{"formula": "PaCo2Rb3O6", "sg": "C2/m", "xc": "r2SCAN+U", "avg. Bader vol. (Rb) [Å3]": 20.8, "avg. Bader vol. (Co) [Å3]": 10.3, "avg. Bader vol. (Pa) [Å3]": 15.7, "avg. Bader vol. (O) [Å3]": 13.9}
{"formula": "CuZr2Si2", "sg": "C2/m", "xc": "DFT (r2SCAN)", "lightness (L*)": 75, "CIE 1976 a* coordinate": 0.00, "CIELAB yellow-blue coordinate b*": 3, "chroma (C*ab)": 3}